Calculated properties

r²SCAN predicts that BaAu$_2$O$_4$ (I4$_1$/a) has a volume of the conventional unit cell of 430.6 Å³, a number of atoms in the cell of 28 and a volume per atom of 15.38 Å³.

GGA-PBEsol predicts that AuPd4In (P3m1) has a unit cell volume of 95.74 Å³ and a number of atoms in the cell of 6.

GGA-PBEsol gives L12 HfIr$_3$ a cell volume V of 60.26 Å³ and a number of formula units Z of 1.

r²SCAN gives Pt$_3$SnO$_8$ (Pm) a unit cell volume of 298.8 Å³, a number of formula units Z of 2 and a volume per atom of 12.45 Å³.

r2SCAN+SOC predicts that CuAl (P2/m) has a cell volume of 79.13 Å³, a number of formula units Z of 3 and a volume per atom of 13.19 Å³.

SevenNet-l3i5 (machine-learned potential) gives Hg$_4$SSe$_2$Te (Cmmm) a cell volume V (16 atoms) of 398.0 Å³.

PET-OMAD-S (machine-learned potential) predicts that Au$_2$BiScSe$_4$ (Amm2) has a unit cell volume of 421.7 Å³ and a number of formula units Z of 2.

GGA-PBE predicts that HfZrNi (P4$_2$/mcm) has a cell volume V of 218.9 Å³, a number of formula units Z of 4 and a volume per atom of 18.24 Å³.

r²SCAN predicts that Ni$_2$RhP (Cmcm) has a unit-cell volume of 184.2 Å³ and a number of formula units Z of 4.

r²SCAN gives Mg$_2$HfFeRh$_4$ (P4/mmm) a unit cell volume of 118.7 Å³ and a number of atoms in the cell of 8.

PET-MAD-S 1.6 (machine-learned potential) gives In$_2$SSe$_2$ (C2/m) a volume of the conventional unit cell (20 atoms) of 508.6 Å³ and a volume per atom of 25.43 Å³.

r2SCANh predicts that Ti$_{15}$VS$_{32}$ (C2/m) has a conventional cell volume of 1885 Å³ and a number of formula units Z of 2.

r²SCAN gives W$_3$Al$_4$Ge$_2$ (C2) a volume of the conventional unit cell of 269.8 Å³ and a number of formula units Z of 2.

PET-OMat-S (machine-learned potential) gives Zr$_2$GeN (P6$_3$/mmc) a volume of the conventional unit cell of 127.8 Å³ and a number of formula units Z of 2.

r2SCAN+rVV10 predicts that Sc(OH)$_2$Br (Cc) has a volume of the unit cell of 330.2 Å³, a number of atoms in the cell of 24 and a volume per atom of 13.76 Å³.

MACE-MPA-0 (machine-learned potential) gives MgSiO$_3$ (C2/m) a volume of the conventional unit cell (Z = 4) of 208.4 Å³.

r²SCAN gives AgNbO$_4$ (P2$_1$/m) a cell volume of 151.6 Å³ and a number of atoms in the cell of 12.

GGA-PBE gives Co$_4$SnP (P$\bar{6}$m2) a cell volume V of 73.12 Å³, a number of formula units Z of 1 and a volume per atom of 12.19 Å³.

rev-vdW-DF2 gives BeGeCTe (R3m) a conventional cell volume (hexagonal axes, Z = 3) of 200.9 Å³.

PET-OMat-S (machine-learned potential) predicts that VPtGe (P21/m) has a cell volume V (Z = 2) of 88.99 Å³.

r²SCAN predicts that Ni$_2$BeGaGe (P3m1) has a volume of the conventional unit cell of 61.40 Å³ and a number of atoms in the cell of 5.

r²SCAN gives La$_3$GeSe$_2$ (C2/m) a conventional cell volume (Z = 2) of 354.1 Å³.

r²SCAN gives Be$_4$TeO$_7$ (F$\bar{4}$3m) a unit cell volume (48 atoms) of 435.9 Å³.

GGA-PBEsol gives Cd5HgS6 (Cm) a conventional cell volume of 598.1 Å³, a number of atoms in the cell of 24 and a volume per atom of 24.92 Å³.

PBE+D3(BJ) predicts that SnS$_2$ (I4/m) has a unit cell volume of 637.4 Å³, a number of atoms in the cell of 24 and a volume per atom of 26.56 Å³.

HSE predicts that HfRuIr$_6$ (P4/mmm) has a cell volume V (Z = 1) of 116.4 Å³ and a volume per atom of 14.55 Å³.

HSE predicts that Cs$_3$Ag$_3$P$_2$ (R$\bar{3}$m) has a unit cell volume (hexagonal axes) of 780.8 Å³ and a number of formula units Z of 3.

HSE predicts that tetragonal scheelite LuNbO$_4$ has a volume of the unit cell of 287.7 Å³, a number of atoms in the cell of 24 and a volume per atom of 11.99 Å³.

TM predicts that CrRh2 (I4/mmm) has a cell volume (6 atoms) of 77.69 Å³.

PET-MAD-S 1.6 (machine-learned potential) gives B$_2$AsN (P$\bar{4}$m2) a unit cell volume of 38.47 Å³, a number of formula units Z of 1 and a volume per atom of 9.618 Å³.

GGA-PBEsol gives Cd$_3$HgS$_4$ (R3m) a unit cell volume (hexagonal axes) of 599.6 Å³, a number of formula units Z of 3 and a volume per atom of 24.98 Å³.

r²SCAN gives PtH (F-43m) a unit cell volume of 77.76 Å³, a number of formula units Z of 4 and a volume per atom of 9.720 Å³.